{"compound": "AlIrF6", "space_group": "R-3, No. 148", "system": "at 600 K", "method": "r2SCAN", "a-axis lattice thermal conductivity of a single 100 nm grain [W/(m K)]": 5.8, "intragrain lattice thermal conductivity along b for a grain size of 100 nm [W/(m K)]": 5.8, "phonon thermal conductivity in the c direction inside one 100 nm grain [W/(m K)]": 7.5}
{"compound": "Gd2Ti4O11", "space_group": "C2/c, No. 15", "system": "at 300 K", "method": "r2SCAN", "a-axis lattice thermal conductivity of a single 100 nm grain [W/(m K)]": 1.8, "intragrain lattice thermal conductivity along b for a grain size of 100 nm [W/(m K)]": 2.8, "phonon thermal conductivity in the c direction inside one 100 nm grain [W/(m K)]": 2.3}
{"compound": "CdCl2-type nickel iodide", "system": "at 300 K", "method": "r2SCAN+U+rVV10", "a-axis lattice thermal conductivity of a single 100 nm grain [W/(m K)]": 5.0, "intragrain lattice thermal conductivity along b for a grain size of 100 nm [W/(m K)]": 5.0, "phonon thermal conductivity in the c direction inside one 100 nm grain [W/(m K)]": 0.48}
{"compound": "SrPd(PO4)2", "space_group": "C2/c", "system": "at 300 K", "method": "r2SCAN", "a-axis lattice thermal conductivity of a single 100 nm grain [W/(m K)]": 1.7, "intragrain lattice thermal conductivity along b for a grain size of 100 nm [W/(m K)]": 3.5, "phonon thermal conductivity in the c direction inside one 100 nm grain [W/(m K)]": 2.1}
{"compound": "LaMnSbO6", "space_group": "P312, No. 149", "system": "at 600 K", "method": "r2SCAN+U", "a-axis lattice thermal conductivity of a single 100 nm grain [W/(m K)]": 3.7, "intragrain lattice thermal conductivity along b for a grain size of 100 nm [W/(m K)]": 3.7, "phonon thermal conductivity in the c direction inside one 100 nm grain [W/(m K)]": 2.8}
{"compound": "GdNbO4", "space_group": "P2/c", "system": "at 600 K", "method": "r2SCAN", "a-axis lattice thermal conductivity of a single 100 nm grain [W/(m K)]": 2.8, "intragrain lattice thermal conductivity along b for a grain size of 100 nm [W/(m K)]": 2.5, "phonon thermal conductivity in the c direction inside one 100 nm grain [W/(m K)]": 3.1}
{"compound": "V2Te2O7F2", "space_group": "P-1, No. 2", "system": "at 300 K", "method": "r2SCAN+U+rVV10", "intragrain lattice thermal conductivity along b for a grain size of 100 nm [W/(m K)]": 1.0}
{"compound": "M-fergusonite dysprosium tantalate", "system": "at 300 K", "method": "r2SCAN", "a-axis lattice thermal conductivity of a single 100 nm grain [W/(m K)]": 5.0, "intragrain lattice thermal conductivity along b for a grain size of 100 nm [W/(m K)]": 3.1, "phonon thermal conductivity in the c direction inside one 100 nm grain [W/(m K)]": 4.9}
{"compound": "Sr3Si2As4", "space_group": "C2/c, No. 15", "system": "at 600 K", "method": "r2SCAN+rVV10", "a-axis lattice thermal conductivity of a single 100 nm grain [W/(m K)]": 1.6, "intragrain lattice thermal conductivity along b for a grain size of 100 nm [W/(m K)]": 1.3, "phonon thermal conductivity in the c direction inside one 100 nm grain [W/(m K)]": 1.4}
{"compound": "MnSn2(BO3)2", "space_group": "C2/m, No. 12", "system": "at 300 K", "method": "r2SCAN+U+rVV10", "a-axis lattice thermal conductivity of a single 100 nm grain [W/(m K)]": 3.1, "intragrain lattice thermal conductivity along b for a grain size of 100 nm [W/(m K)]": 3.2, "phonon thermal conductivity in the c direction inside one 100 nm grain [W/(m K)]": 1.1}
{"compound": "NaNdS2", "space_group": "R-3m", "system": "at 600 K", "method": "r2SCAN", "a-axis lattice thermal conductivity of a single 100 nm grain [W/(m K)]": 1.7, "intragrain lattice thermal conductivity along b for a grain size of 100 nm [W/(m K)]": 1.7, "phonon thermal conductivity in the c direction inside one 100 nm grain [W/(m K)]": 0.61}
{"compound": "Ag2GaAlTe4", "space_group": "I-4, No. 82", "system": "at 300 K", "method": "r2SCAN+rVV10", "a-axis lattice thermal conductivity of a single 100 nm grain [W/(m K)]": 1.0, "intragrain lattice thermal conductivity along b for a grain size of 100 nm [W/(m K)]": 1.0, "phonon thermal conductivity in the c direction inside one 100 nm grain [W/(m K)]": 0.87}